Simulation summary

| compound | space group | theory | α_direct at λ = 589 nm [per μm] | theoretical maximum power conversion efficiency of a 0.5 μm thick solar cell from direct absorption [%] |
|---|---|---|---|---|
| K6MgNa14Tl18 | No. 200 | r2SCAN shifted to the HSE06 gap | 90 | 2.3 |
| Ag3F4K | No. 223 | r2SCAN shifted to the HSE06 gap | 0.013 | 9.3 |